Te vacancy in BaSrAg2Te2F2 (P4mm) (site 1a at 0 0 0.81) was studied in hybrid DFT (HSE06) (remark: further charges may be stable), where its transition level above valence band (+2/0) equals 0.65 eV, its transition level below conduction band (+2/0) equals 1.63 eV, its transition level above valence band (0/-1) equals 2.05 eV and its transition level below conduction band (0/-1) equals 0.23 eV.